Computed values

rhombohedral SnZnSe3 [R-3] | r2SCAN meta-GGA | unit cell volume (hexagonal axes, 30 atoms): 770.9 Å³
orthorhombic NbTaHf2Ba3O12 [Cmme] | HSE06 hybrid DFT | unit cell volume: 1092 Å³ | number of formula units Z: 4
rhombohedral MgTl2Cl2 [R-3m] | rev-vdW-DF2 | unit cell volume (hexagonal axes, 15 atoms): 416.4 Å³
trigonal TlLiSe2 [P-3m1] | r2SCAN meta-GGA | unit cell volume: 91.44 Å³ | number of atoms in the cell: 4
monoclinic TiCrCs2Cl6 [C2/m] | r2SCAN meta-GGA | unit cell volume (20 atoms): 568.0 Å³
orthorhombic AlCuHf2 [Amm2] | r2SCAN meta-GGA | unit cell volume: 143.8 Å³ | number of formula units Z: 2
tetragonal BaO2 [I4/mmm] | DFT-LDA | unit cell volume (Z = 2): 94.18 Å³ | volume per atom: 15.70 Å³
orthorhombic Zn10Mg2Y [Fmmm] | r2SCAN meta-GGA | unit cell volume: 847.6 Å³ | number of formula units Z: 4 | volume per atom: 16.30 Å³